Simulation summary

With r2SCAN+rVV10, we obtain for cubic NbRuNiAl (F-43m) an electronic density of states near the Fermi level (within about 0.2 eV) of 0.925 states/eV per atom and a mean carrier speed at the Fermi energy of 2.970 10⁵ m/s. Calculations on hexagonal Sc3Ir2PdAl3 (P-62m) with r2SCAN yield an average partial charge on scandium by Bader partitioning of 1.61 e, an average partial charge on iridium by Bader partitioning of -3.07 e, an average partial charge on palladium by Bader partitioning of -3.21 e and an average partial charge on aluminum by Bader partitioning of 1.50 e.